crystal & space group & method & lowest zone-centre optic mode frequency (negative when imaginary) [cm⁻¹] & direction-averaged optical dielectric constant & static refractive index n(0) averaged over directions & refractive index difference ne − no \\
\hline
LiN3 & R-3m, no. 166 & DFT (PBEsol) & 114.1 & 2.830 & 1.682 & 0.566 \\